Computed values

DFT (LDA) run on monoclinic SnPtSe4 (C2/m) finished: heat of formation = -0.4 eV/atom
DFT-r2SCAN run on rhombohedral K3La3PuO8 (R-3m) finished: energy above the convex hull = 39 meV per atom, atomization energy per atom = 5.66 eV/atom, crystallographic density Dx = 5.16 g/cm^3, E_form (SOC) = -2.981 eV/atom
DFT-PBEsol run on CaPb2SnTe4 (P4/mmm), -1.2% biaxial strain in the (001) plane finished: lowest zone-center optical phonon frequency (negative if imaginary) = 24.14 cm⁻¹
r2SCAN with HSE06 band edges run on cubic ordered GaAs0.75P0.25 (P-43m), oxygen-on-phosphorus substitution, at the defect's most favorable μ limit finished: defect formation energy at mid-gap = 2.33 eV
DFT-r2SCAN run on orthorhombic Sr2Ir3As4 (Fmmm) finished: heat of formation = -0.7 eV/atom
HSE06+SOC run on orthorhombic K2ZnGe2O6 (C222_1), free carriers (electrons) finished: Seebeck coefficient at room temperature and a carrier concentration of 1e+18 cm⁻³ = -382 uV/K, Seebeck coefficient at room temperature and a carrier concentration of 1e+19 cm⁻³ = -193 uV/K, Seebeck coefficient at room temperature and a carrier concentration of 1e+20 cm⁻³ = -57 uV/K
r2SCAN+rVV10 run on monoclinic PaI4 (protactinium(IV) iodide) (C2/c) finished: maximum integrated spin magnetization within an atomic sphere = 1.01 μ_B
r2SCAN+SOC run on tetragonal BaAg2GeS4 (I-42m) finished: Sa (undoped, 600 K) = -390 uV/K, Sa (undoped, 900 K) = -281 uV/K, c-axis Seebeck coefficient αc (undoped, T = 600 K) = -431 uV/K, c-axis Seebeck coefficient αc (undoped, T = 900 K) = -303 uV/K
G₀W₀@r2SCAN, with spin-orbit coupling where it matters, averaged at 300 K, over all directions run on hexagonal NaNbS2 (P6_3/mmc) finished: mean effective mass of conduction electrons from one-shot GW = 0.63 m_0
DFT-r2SCAN run on monoclinic Sc5Ga5Al2 (C2/m) finished: G = 54.5 GPa, elastic modulus = 134 GPa, transverse contraction ratio = 0.23, crystallographic density Dx = 4.68 g/cm^3, bulk modulus B = 81.4 GPa, universal anisotropy = 1.2
DFT-r2SCAN run on CaLa3Rh8 (R3m) finished: mean Bader effective charge QB of Ca = 1.33 e, mean Bader effective charge QB of La = 1.38 e, mean Bader effective charge QB of Rh = -0.68 e
DFT-r2SCAN run on orthorhombic SrAl4O7 (strontium dialuminate) (Pmn2_1) finished: Sr RMS displacement per axis at 298 K = 0.131 angstrom, Al RMS displacement per axis at 298 K = 0.078 angstrom, O RMS displacement per axis at 298 K = 0.100 angstrom
r2SCAN+U+rVV10 run on YCrF6 (C2/m) finished: paramagnetic Curie–Weiss temperature = -0.82 K
DFT-HSE06 run on tetragonal Hf2Pd3Ag (P4mm), uniaxial strain ε = +1% along [001] finished: calculated band-gap energy = 0.0 eV
r2SCAN+rVV10 with HSE06 band edges run on trigonal Se (P3121), interstitial H finished: ZPL (e⁻ capture at q = 0) = 0.80 eV, Franck–Condon shift for electron capture at charge 0 = 0.36 eV, mean phonon energy ħω for electron capture at q = 0 = 19 meV, classical electron capture barrier ΔEb (initial charge 0) = 0.14 eV, luminescence peak if a centre of charge 0 captures an electron radiatively = 0.44 eV, spectral width of the emission at room temperature (e⁻ capture, initial q = 0) = 0.33 eV
SG4 run on monoclinic ordered TaSe0.25S2.75 (Pm) finished: density of states N(E) averaged over approximately EF ± 0.4 eV = 0.173 states/eV per atom